CuNbO3(021) grown on SiC2N4(111)
functional: r²SCAN+rVV10 with HSE06 band edges
valence band offset E_v(CuNbO3) − E_v(SiC2N4): 0.66 eV
conduction band offset E_c(CuNbO3) − E_c(SiC2N4): -2.66 eV

MgTe2(100) grown on HfO2(001) [Pbca]
functional: r²SCAN+rVV10 with HSE06 band edges
valence band offset E_v(MgTe2) − E_v(HfO2): 3.88 eV
conduction band offset E_c(MgTe2) − E_c(HfO2): -0.38 eV

P-3m1 Pr2O3(0001) on F-43m ZnTe(110)
functional: r²SCAN+rVV10 with HSE06 band edges
remark: 4f levels left out
valence band offset E_v(Pr2O3) − E_v(ZnTe): -1.83 eV
conduction band offset E_c(Pr2O3) − E_c(ZnTe): 1.33 eV

CdGeAs2(100) grown on SrTa4O11(11-20)
functional: r²SCAN+rVV10 with HSE06 band edges
valence band offset E_v(CdGeAs2) − E_v(SrTa4O11): 3.38 eV
conduction band offset E_c(CdGeAs2) − E_c(SrTa4O11): -1.07 eV

RbDyS2(0001) grown on trigonal La2O3(0001)
functional: r²SCAN+rVV10 with HSE06 band edges
remark: 4f levels left out
valence band offset E_v(RbDyS2) − E_v(La2O3): 4.15 eV
conduction band offset E_c(RbDyS2) − E_c(La2O3): 2.02 eV

LiBr(100) grown on In2S3(001)
functional: r²SCAN+rVV10 with HSE06 band edges
valence band offset E_v(LiBr) − E_v(In2S3): -0.570 eV
conduction band offset E_c(LiBr) − E_c(In2S3): 3.63 eV

hexagonal Si3N4(0001) grown on Bi2Te3(0001)
functional: r²SCAN+rVV10 with HSE06 band edges
valence band offset E_v(Si3N4) − E_v(Bi2Te3): 0.227 eV
conduction band offset E_c(Si3N4) − E_c(Bi2Te3): 5.76 eV

ZnGeN2(100) grown on monoclinic HfO2(10-1)
functional: r²SCAN+rVV10 with HSE06 band edges
valence band offset E_v(ZnGeN2) − E_v(HfO2): 0.84 eV
conduction band offset E_c(ZnGeN2) − E_c(HfO2): -1.56 eV

monoclinic HfZrO4(001) [ferroelectric hafnia (100)] grown on Zn3Mo2O9(10-2)
functional: r²SCAN+rVV10 with HSE06 band edges
valence band offset E_v(HfZrO4) − E_v(Zn3Mo2O9): -0.34 eV
conduction band offset E_c(HfZrO4) − E_c(Zn3Mo2O9): 0.98 eV

BaSnO3(110) grown on InP(110)
functional: r²SCAN+rVV10 with HSE06 band edges
valence band offset E_v(BaSnO3) − E_v(InP): -2.85 eV
conduction band offset E_c(BaSnO3) − E_c(InP): -1.65 eV

AlWO4(20-1) grown on TiO2(110) [P4_2/mnm]
functional: r²SCAN+rVV10 with HSE06 band edges
valence band offset E_v(AlWO4) − E_v(TiO2): 0.780 eV
conduction band offset E_c(AlWO4) − E_c(TiO2): -0.265 eV

MnTe(10-12) grown on CsO(011)
functional: r²SCAN+rVV10 with HSE06 band edges
valence band offset E_v(MnTe) − E_v(CsO): -0.09 eV
conduction band offset E_c(MnTe) − E_c(CsO): -2.25 eV

F-43m InP(110) on F-43m CdS(110)
functional: r²SCAN+rVV10 with HSE06 band edges
valence band offset E_v(InP) − E_v(CdS): 0.88 eV
experiment: the interface of InP with CdS: valence band offset = 0.77 eV (in size, (100) face, crystalline CdS on InP(100), photoemission)

SiC(100) [F-43m] grown on ZnGa2O4(100), fit 2
functional: r²SCAN+rVV10 with HSE06 band edges
valence band offset E_v(SiC) − E_v(ZnGa2O4): 2.79 eV
conduction band offset E_c(SiC) − E_c(ZnGa2O4): 0.590 eV

AlInAs2(001) [zincblende (100)] grown on MgSiAs2(001), fit 2
functional: r²SCAN+rVV10 with HSE06 band edges
remark: not checked against measurements
valence band offset E_v(AlInAs2) − E_v(MgSiAs2): 0.14 eV
conduction band offset E_c(AlInAs2) − E_c(MgSiAs2): -0.22 eV

CaF2(110) grown on BaSrTi2O6(100) [perovskite (110)]
functional: r²SCAN+rVV10 with HSE06 band edges
valence band offset E_v(CaF2) − E_v(BaSrTi2O6): -3.61 eV
conduction band offset E_c(CaF2) − E_c(BaSrTi2O6): 2.57 eV

BaHI(001) grown on hexagonal BN(0001)
functional: r²SCAN+rVV10 with HSE06 band edges
valence band offset E_v(BaHI) − E_v(BN): 0.70 eV
conduction band offset E_c(BaHI) − E_c(BN): -1.32 eV

I-42d CuBSe2(103) on I-42d CuAlS2(103)
functional: r²SCAN+rVV10 with dielectric-dependent hybrid r²SCAN band edges
remark: not checked against measurements
valence band offset E_v(CuBSe2) − E_v(CuAlS2): 1.04 eV
conduction band offset E_c(CuBSe2) − E_c(CuAlS2): -0.03 eV

Nd2O2S(01-11) grown on AlGaAs2(100) [zincblende (110)], fit 2
functional: r²SCAN+rVV10 with HSE06 band edges
remark: 4f levels left out
valence band offset E_v(Nd2O2S) − E_v(AlGaAs2): -2.48 eV
conduction band offset E_c(Nd2O2S) − E_c(AlGaAs2): -0.338 eV

R-3m LaCuO2(01-12) on Pnma SrZrO3(010)
functional: r²SCAN+rVV10 with HSE06 band edges
valence band offset E_v(LaCuO2) − E_v(SrZrO3): 1.13 eV
conduction band offset E_c(LaCuO2) − E_c(SrZrO3): -0.36 eV

monoclinic Ga2O3(100) grown on MnO2(110)
functional: r²SCAN+rVV10 with HSE06 band edges
valence band offset E_v(Ga2O3) − E_v(MnO2): 0.38 eV
conduction band offset E_c(Ga2O3) − E_c(MnO2): 2.78 eV

CuAlS2(110) grown on Cu2O(110)
functional: r²SCAN+rVV10 with HSE06 band edges
valence band offset E_v(CuAlS2) − E_v(Cu2O): 0.0293 eV
conduction band offset E_c(CuAlS2) − E_c(Cu2O): 1.21 eV

cubic HfO2(111) grown on CaCrO4(100)
functional: r²SCAN+rVV10 with HSE06 band edges
valence band offset E_v(HfO2) − E_v(CaCrO4): 0.88 eV
conduction band offset E_c(HfO2) − E_c(CaCrO4): 2.75 eV

BaTiF6(11-20) grown on ZnTe(110)
functional: r²SCAN+rVV10 with HSE06 band edges
valence band offset E_v(BaTiF6) − E_v(ZnTe): -5.38 eV
conduction band offset E_c(BaTiF6) − E_c(ZnTe): -0.78 eV

AgInTe2(001) grown on monoclinic Al2O3(100)
functional: r²SCAN+rVV10 with HSE06 band edges
valence band offset E_v(AgInTe2) − E_v(Al2O3): 2.16 eV
conduction band offset E_c(AgInTe2) − E_c(Al2O3): -3.68 eV

In2O3(100) grown on MgSc2S4(100)
functional: r²SCAN+rVV10 with HSE06 band edges
valence band offset E_v(In2O3) − E_v(MgSc2S4): -1.18 eV
conduction band offset E_c(In2O3) − E_c(MgSc2S4): -1.19 eV

P4/nmm NdSF(001) on P-4m2 HgCdTe2(001) [zincblende (100)]
functional: r²SCAN+rVV10 with HSE06 band edges
remark: 4f levels left out
valence band offset E_v(NdSF) − E_v(HgCdTe2): -1.71 eV
conduction band offset E_c(NdSF) − E_c(HgCdTe2): -0.09 eV

Ag2BaSnSe4(010) grown on KHoS2(0001)
functional: r²SCAN+rVV10 with HSE06 band edges
remark: 4f levels left out
valence band offset E_v(Ag2BaSnSe4) − E_v(KHoS2): -0.696 eV
conduction band offset E_c(Ag2BaSnSe4) − E_c(KHoS2): -3.00 eV

ZnSiAs2(110) grown on AlGaAs2(112) [zincblende (110)], fit 3
functional: r²SCAN+rVV10 with dielectric-dependent hybrid r²SCAN band edges
remark: not checked against measurements
valence band offset E_v(ZnSiAs2) − E_v(AlGaAs2): 0.17 eV
conduction band offset E_c(ZnSiAs2) − E_c(AlGaAs2): 0.09 eV

Ga2AsP(112) [zincblende (110)] grown on SiGe(110), fit 2
functional: r²SCAN+rVV10 with dielectric-dependent hybrid r²SCAN band edges
remark: not checked against measurements
valence band offset E_v(Ga2AsP) − E_v(SiGe): -0.56 eV
conduction band offset E_c(Ga2AsP) − E_c(SiGe): 0.27 eV

CdTe(110) grown on PtP2(110)
functional: r²SCAN+rVV10 with HSE06 band edges
valence band offset E_v(CdTe) − E_v(PtP2): -0.19 eV
conduction band offset E_c(CdTe) − E_c(PtP2): -0.65 eV

GaP(100) grown on ZnGeP2(100), fit 3
functional: HSE06
remark: not checked against measurements
valence band offset E_v(GaP) − E_v(ZnGeP2): -0.10 eV
conduction band offset E_c(GaP) − E_c(ZnGeP2): 0.25 eV